DFT results

Q: What does DFT (r2SCAN) give for tetragonal YCo2P2 in I4/mmm, tetragonal?
A: The nearest-neighbour bond length d(Co–P) is 2.23 angstrom and the nearest-neighbour bond length d(Y–P) is 2.97 angstrom.

Q: What does r²SCAN+DMFT at 600 K with a fixed double counting give for Ti4Mn4N in R-3m (double counting: fixed, bands: r2scan, kelvin: 600)?
A: The share of the density of states projected onto magnetic ions at the poorer gap edge in dynamical mean-field theory (0 if there is no gap or a wide band sets it) is 0.00 %.

Q: What does rVV10 give for Hg2AtBr3 in Cm?
A: The E_form is -0.59 eV atom⁻¹.

Task: estimate the GW (G0W0@r²SCAN) result for Sr2MnO4 in I4/mmm.
Answer: computed bandgap 2.56 eV

Task: estimate the r²SCAN+rVV10 result for K8BeZr6Cl20 in Fm-3m.
Answer: average Bader charge of K 0.87 e, average Bader charge of Be -1.37 e, average Bader charge of Zr 1.65 e and average Bader charge of Cl -0.77 e

Q: What does DFT (r2SCAN) give for orthorhombic Y2W3O12?
A: The bulk modulus K is 34 GPa.

Q: What does r²SCAN+rVV10 give for orthorhombic RbAg2AsS4 in I222, orthorhombic?
A: The zz component of the Rb electric-field-gradient tensor in its principal axis system is 0.42 ×10²¹ V/m², the Rb quadrupolar asymmetry parameter ηQ is 0.85, the Rb quadrupolar coupling constant CQ (absolute value) is 1.35 MHz, the highest pure quadrupole resonance frequency of rubidium is 0.754 MHz, the zz component of the Ag electric-field-gradient tensor in its principal axis system is -13.5 ×10²¹ V/m² and the Ag quadrupolar asymmetry parameter ηQ is 0.35.

Q: What does DFT (r2SCAN) give for Ca2Pt4AlSi3 in P-4m2?
A: The unscreened Drude plasma frequency ħω_p is 4.56 eV, the lowest bare plasma energy over all polarisations is 2.74 eV, the lowest-energy plasmon is 17.53 eV, the quasi-static Q_LSPR (−ε1/ε2) at 633 nm is 0.84, the solar absorptance of an opaque sample is 34 % and the visible light transmission (VLT) through a 10 nm film is 39 %.

Task: estimate the r²SCAN with spin–orbit coupling result for cubic CoZn7 in Fm-3m, cubic.
Answer: orbital moment of Co for a-axis magnetisation 0.075 μ_B

Task: estimate the r²SCAN+rVV10 result for glassy (Ga2O3)0.213(In2O3)0.206(SnO2)0.411(ZnO)0.17 (remark: a learned potential made the glass; this method failed its lab check; its conductivities tend to be low).
Answer: Allen-Feldman thermal conductivity at 100 K 0.457 W/(m K), Allen-Feldman thermal conductivity at 150 K 0.605 W/(m K), Allen-Feldman thermal conductivity at 200 K 0.707 W/(m K), Allen-Feldman thermal conductivity at 250 K 0.777 W/(m K), Allen-Feldman thermal conductivity at 400 K 0.885 W/(m K) and Allen-Feldman thermal conductivity at 500 K 0.918 W/(m K)

Task: estimate the DFT (r2SCAN) result for rhombohedral Ba3SbO6 in R-3, rhombohedral.
Answer: Curie temperature 85 K, mean-field estimate of the ordering temperature 135 K, Weiss temperature θW 135 K and bandwidth of spin-wave excitations 594 meV

Q: What does hybrid DFT (HSE06) give for monoclinic Rb2SiH4 in P21/m, monoclinic?
A: The computed bandgap is 3.73 eV.

Q: What does r²SCAN+rVV10 with HSE06 band edges give for F on S's site in Ga2TeS4 in I4/m (in the growth that favours it most) (remark: further charges may be stable)?
A: The formation energy (EF = Eg/2) is 1.71 eV.

Task: estimate the r²SCAN+rVV10 with HSE06 band edges result for a film of Cs2O(10-14) [R-3m] on KMnF3(100) [Pm-3m].
Answer: VBM of Cs2O relative to KMnF3 1.23 eV and CBM of Cs2O relative to KMnF3 -1.58 eV

Q: What does r²SCAN+rVV10 give for monoclinic Ba3Sn2Sb4 in C2/m, monoclinic?
A: The plasma frequency is 1.36 eV, the root mean square (RMS) electron velocity on the Fermi surface is 3.55 ×10⁵ m/s, the ρ·λ is 102 ×10⁻¹⁶ Ω m², the smallest principal plasma frequency is 0.81 eV, the maximum plasma frequency is 1.74 eV and the ρ0λ along the best axis is 66.9 ×10⁻¹⁶ Ω m².

Q: What does r²SCAN with HSE06 band edges give for Ga3Hf in contact with a-HfSiO4 (remark: a learned potential made the glass; doubtful)?
A: The φBp is 4.653 eV.